Calculations on the point defect $\mathrm{Se_{i}}$ in 1T-SnSeS (in the growth environment that most promotes this defect) with r2SCAN+rVV10 with HSE06 band edges (remark: further charges may be stable) yield an energy of formation for net charge +3 with the electron chemical potential at the VBM of -0.77 eV and an energy of formation for net charge +2 with the electron chemical potential at the VBM of -0.20 eV.